DFT results

crystal	symmetry	method	result
Sc2Pd2ZnAu	No. 38	hybrid DFT (HSE06)	cell volume 206.8 Å³; number of formula units Z 2
L12 ScPd3	No. 221	r2SCAN+rVV10	cell volume (Z = 1) 62.38 Å³; volume per atom 15.60 Å³
YMn2O6	P-31m	hybrid DFT (HSE06)	cell volume 100.8 Å³; number of formula units Z 1
Y2Ir2In	No. 71	DFT-PBEsol	cell volume (10 atoms) 209.3 Å³